{"compound": "Li2Mn3CrO8", "space_group": "C2/m", "method": "r2SCAN+U", "magnetic moment [μB per formula unit]": 7.0}
{"compound": "KCd(CO3)F", "space_group": "P-6m2, no. 187", "method": "r2SCAN", "total spin moment per formula unit [μB]": 0.00}
{"compound": "CaB4", "space_group": "Pnma, no. 62", "method": "r2SCAN", "total magnetic moment [μB per formula unit]": 0.00}
{"compound": "MnTi2O5", "space_group": "Cmcm, no. 63", "method": "r2SCAN+U", "total magnetic moment [μB/formula unit]": 0.00}
{"compound": "ZrIrSb", "space_group": "F-43m, no. 216", "method": "r2SCAN+rVV10", "net moment per formula unit [μB]": 0.00}
{"compound": "Be4CrO5", "space_group": "P4_2/mmc, no. 131", "method": "PBE+U", "magnetic moment [μB/formula unit]": 0.00}
{"compound": "CaRh3Ga2", "space_group": "P6/mmm, no. 191", "method": "r2SCAN", "magnetic moment per formula unit [μB]": 0.00}
{"compound": "SnW(PO4)2", "space_group": "C2/m, no. 12", "method": "r2SCAN+U", "net magnetic moment [μB per formula unit]": 0.00}
{"compound": "NbMo2C2O2", "space_group": "P-3m1", "method": "r2SCAN", "net magnetic moment [μB/formula unit]": 0.00}
{"compound": "La5NiSe4", "space_group": "R-3m", "method": "r2SCAN+rVV10", "magnetic moment [μB per formula unit]": 0.87}
{"compound": "CoRu3", "space_group": "P63/mmc", "method": "r2SCAN", "total magnetic moment [μB/formula unit]": 0.00}
{"compound": "α-Sr2VO4", "space_group": "I4/mmm", "method": "r2SCAN", "remark": "the magnetic order is undecided", "net moment per formula unit [μB]": 1.00}
{"compound": "VFeBi", "space_group": "P6_3/mmc, no. 194", "method": "r2SCAN", "remark": "doubtful; another spin order may be lower", "magnetic moment per formula unit [μB]": 2.95}
{"compound": "Zn3O2Te", "space_group": "Cc, no. 9", "method": "r2SCAN+rVV10", "net magnetic moment per formula unit [μB]": 0.00}
{"compound": "Rb7GdO5", "space_group": "P1", "method": "r2SCAN", "remark": "the magnetic order is undecided", "magnetic moment per formula unit [μB]": 7.00}
{"compound": "Na2Ti2O5", "space_group": "C2/m, no. 12", "method": "HSE06", "total spin moment per formula unit [μB]": 0.00}
{"compound": "NbRuCoAl", "space_group": "F-43m", "method": "SOGGA", "remark": "other calculations of this phase find no net moment", "total magnetic moment per formula unit [μB]": 0.95}
{"compound": "LiAl4", "space_group": "I4/m", "method": "r2SCAN", "net moment [μB per formula unit]": 0.00}
{"compound": "Co3Fe", "space_group": "Pm-3m, no. 221", "method": "r2SCAN", "magnetic moment per formula unit [μB]": 8.12}
{"compound": "Sr4Hf3O10", "space_group": "I4/mmm", "method": "r2SCAN", "magnetic moment [μB/formula unit]": 0.00}
{"compound": "KNi3BiS2", "space_group": "R-3m, no. 166", "method": "r2SCAN", "total magnetic moment [μB/formula unit]": 0.00}
{"compound": "Hf2TeO6", "space_group": "P2_1, no. 4", "method": "r2SCAN", "total spin moment [μB per formula unit]": 0.00}
{"compound": "hexagonal Mn3Sn", "space_group": "P63/mmc", "method": "PBEsol", "remark": "other calculations of this phase find no net moment", "total spin moment [μB/formula unit]": 4.94}
{"compound": "Rb2SnTeO6", "space_group": "R3, no. 146", "method": "r2SCAN", "magnetic moment per formula unit [μB]": 0.00}
{"compound": "ZrSnGe", "space_group": "Fdd2, no. 43", "method": "r2SCAN", "net moment per formula unit [μB]": 0.00}
{"compound": "Zr6Al6Sn2C9", "space_group": "P-3m1", "method": "r2SCAN+rVV10", "total magnetic moment [μB per formula unit]": 0.00}
{"compound": "Cs2LiBiF6", "space_group": "Fm-3m", "method": "r2SCAN+rVV10", "total spin moment [μB per formula unit]": 0.00}
{"compound": "Ni4GaGe3", "space_group": "Pmc2_1, no. 26", "method": "PBE", "net moment [μB per formula unit]": 0.00}
{"compound": "UAm2N4", "space_group": "Pbam, no. 55", "method": "r2SCAN", "magnetic moment [μB/formula unit]": 12.00}
{"compound": "Ta2MoS6", "space_group": "Cm, no. 8", "method": "r2SCAN+rVV10", "magnetic moment per formula unit [μB]": 0.00}
{"compound": "LaBi3Ge3Se3S9", "space_group": "R3c, no. 161", "method": "r2SCAN", "net magnetic moment per formula unit [μB]": 0.00}
{"compound": "V2Mn3Fe4Si3", "space_group": "P-3m1, no. 164", "method": "r2SCAN", "remark": "the magnetic order is undecided", "magnetic moment [μB/formula unit]": 3.0}